Q: What does GGA-PBEsol give for As2CuU (P4/nmm) (+1% biaxial strain in the (001) plane)?
A: The strain normal to the (001) plane is -1.271 %.

Task: estimate the GGA-PBEsol result for HLiS (Ama2).
Answer: lowest optical phonon at the zone centre (negative if imaginary) 124.8 cm⁻¹, mean electronic relative permittivity 3.283 and long-wavelength refractive index (mean over directions) 1.812

Task: estimate the r2SCAN+rVV10 result for AuFr2HO (P2_1/m).
Answer: electron density of states mass 0.93 m_e, effective density of conduction states at 300 K 2.3e+19 per cm³, distance to the next conduction band 0.35 eV, hole mass 1.0 m_e, hole density of states mass 2.0 m_e and effective density of valence states at 300 K 7.1e+19 per cm³

Q: What does HSE give for C14H13N2O6V (P-1)?
A: The computed least direct gap is 2.14 eV and the computed band gap with spin-orbit coupling is 2.13 eV.

Task: estimate the r²SCAN result for CeU3Np2S6 (C2/m).
Answer: magnetisation 0.054 T and spin polarisation at Fermi level -9 %

Q: What does GGA-PBEsol give for Ga-site Pb (Pb_Ga) in Al3Ga2SnSr5 (P-6m2) (1 in 6)?
A: The density of states within about 0.4 eV of the Fermi level is 0.362 states/eV per atom.

Task: estimate the r²SCAN result for CuGaSe4Si (I-4).
Answer: rms displacement at 298 K (Cu, c) 0.125 Å, rms displacement at 298 K (Cu, perpendicular to c) 0.127 Å, rms displacement at 298 K (Ga, c) 0.101 Å, rms displacement at 298 K (Ga, perpendicular to c) 0.098 Å, rms displacement at 298 K (Si, c) 0.088 Å and rms displacement at 298 K (Si, perpendicular to c) 0.097 Å

Task: estimate the r²SCAN result for Hf2InRu (P4/mmm).
Answer: unscreened plasma energy of free electrons 3.84 eV, least unscreened plasma energy over polarisations 3.54 eV, lowest plasmon 12.94 eV, sunlight absorbed by an opaque piece 46 %, daylight through a 10 nm film 18 % and width of hyperbolic range 0.00 eV

Q: What does ensemble Monte Carlo (on r2SCAN's valleys corrected by HSE06) give for P4Sn2TeZn3 (I-4m2) (bands: hse06, direction: fastest, kelvin: 300, field: 100, length: 50)?
A: The electron mobility along the field by Monte Carlo is 1800 cm²/(V s).

Q: What does r²SCAN give for CuAu-ordered GaAlAs2 (P-4m2)?
A: The bulk modulus is 74 GPa.

Task: estimate the r²SCAN result for MoPdTe4 (P2_1/c).
Answer: elastic Debye temperature 280.1 K

Q: What does r²SCAN give for Ge5Sn3 (P-43m)?
A: The lowest optical phonon at the zone centre (negative if imaginary) is 63.02 cm⁻¹.

Task: estimate the r²SCAN result for a neutral vacant Si site (Va_Si) in NbPtSi (Pnma) (Si-rich).
Answer: defect formation energy 2.19 eV

Q: What does r²SCAN give for La3STe2 (P-3m1)?
A: The phonon energy below which half of the resistivity at 77 K lies is 9.5 meV.

Q: What does SCAN+rVV10 give for FeIn (P6/mmm)?
A: The energy of formation is 0.03 eV per atom.

Task: estimate the r²SCAN result for B2Ru5SiY2 (P4/mbm).
Answer: mean Bader charge (Y) 1.60 e, mean Bader charge (Ru) -0.51 e, mean Bader charge (Si) 0.17 e and mean Bader charge (B) -0.42 e

Q: What does r2SCAN shifted to the HSE06 gap give for CaWO4 (Cmc21)?
A: The refractive index at 589 nm (along a) is 2.23, the refractive index at 589 nm (along b) is 2.28 and the refractive index at 589 nm (along c) is 2.22.
Experiment gives CaWO4 (I41/a) a refractive index of 1.9181 (at 589.3 nm, in the basal plane). Experiment gives CaWO4 (scheelite, I41/a) a refractive index of 1.9345 (single crystal, at 589 nm, along c).

Task: estimate the PBEsol+DMFT result for the (100) facet of AsCuPd6 (I4/mmm) (4.0 Å film).
Answer: largest lasting moment of a d shell in the paramagnet 0.050 μB, largest instantaneous moment of a d shell 0.702 μB and mass enhancement of the quasiparticles 1.057

Task: estimate the r²SCAN result for Ni5AuZn6 (Cmmm) (remark: metallic, and in good metals electrons carry most of the heat).
Answer: bulk over shear modulus 2.52, longitudinal sound speed 5.00 km/s, transverse sound speed 2.55 km/s, mean sound speed 2.86 km/s, Debye temperature 369 K and minimum lattice thermal conductivity 1.1 W/(m K)

Task: estimate the r²SCAN result for Au7Ca2Cu (P-4m2).
Answer: states at Fermi level with spin-orbit coupling 0.44 per eV per atom

Q: What does r2SCAN+rVV10 give for CTe5V4 (C2/m)?
A: The resistivity times mean free path along worst axis is 195 ×10⁻¹⁶ Ω m².

Q: What does LDA give for N2TaW (P-6)?
A: The energy of formation is -1.04 eV per atom.

Q: What does rev-vdW-DF2 give for Ti2MoAl (P4/mmm)?
A: The volume is 15.9 Å³ per atom.

Task: estimate the r2SCAN shifted to the HSE06 gap result for LaO2SeY (P2_1/m).
Answer: onset of direct absorption at 1 per μm 3.87 eV, computed onset above band gap 0.47 eV, onset of direct absorption at 10 per μm 4.31 eV, direct absorption at 589 nm 0.00 per μm and efficiency of an ideal solar cell 0.5 μm thick by direct absorption 0.2 %

Task: estimate the r²SCAN result for BaAgF4 (Cmcm).
Answer: mean Bader basin volume (Ag) 14.3 Å³, mean Bader basin volume (Ba) 26.0 Å³ and mean Bader basin volume (F) 15.2 Å³

Task: estimate the r2SCAN with HSE06 band edges result for antisite In on the Cu sublattice (In_Cu) in CuAu-ordered CuInS2 (P-4m2) (in the growth that favours it most) (remark: further charges may be stable).
Answer: formation energy with Fermi level in mid gap 0.41 eV

Q: What does r²SCAN give for InSc6Zr (P4/mmm)?
A: The resistivity times mean free path along worst axis is 34.3 ×10⁻¹⁶ Ω m².

Q: What does r²SCAN give for CuO7P2Pd (C2/c)?
A: The energy above hull is 0.0 meV/atom, the cohesive energy is 4.88 eV/atom and the density is 4.26 g/cm³.

Task: estimate the r2SCAN+U result for the (10-11) facet of Ba6Ni5O15 (R32) (O-terminated, with BaO beneath, from the bulk band edges).
Answer: surface electron affinity 3.09 eV

Q: What does r²SCAN give for neutral antisite vanadium on the Ge sublattice in GeMn4SiV2 (P4/mmm) (32-atom cell, from the pure elements) (remark: doubtful: it includes the strain energy of another functional's geometry)?
A: The defect formation energy is -0.32 eV.

Task: estimate the r²SCAN result for AgMo2O8Sb (I-4).
Answer: field gradient Vzz (Ag) -1.64 ×10²¹ V/m², field gradient's asymmetry (Ag) 0.00, field gradient Vzz (Sb) 0.158 ×10²¹ V/m², field gradient's asymmetry (Sb) 0.00, quadrupole coupling size (Sb) 2.08 MHz and highest NQR line (Sb) 0.624 MHz

Task: estimate the PET-OMat-S (machine-learned potential) result for MgPd8 (I4/mmm).
Answer: lowest optical phonon at the zone centre (negative if imaginary) 113.7 cm⁻¹